{"formula": "BaLa2CrO5", "sg": "No. 71", "xc": "r²SCAN+U", "Bader volume averaged over Ba sites [Å³]": 25.1, "Bader volume averaged over La sites [Å³]": 18.4, "Bader volume averaged over Cr sites [Å³]": 9.7, "Bader volume averaged over O sites [Å³]": 14.3}
{"formula": "Ir2Ga", "sg": "No. 36", "xc": "r²SCAN", "Bader volume averaged over Ir sites [Å³]": 16.3, "Bader volume averaged over Ga sites [Å³]": 9.9}